Simulation summary

Tl3CuO2 [P212121], temperature: 300 by Boltzmann equation in PET-MAD, on a structure that the potential relaxed and DFT didn't -> mode-averaged relative phonon linewidth ⟨Γ/ω⟩ (MLFF + BTE, 300 K) 12.20 %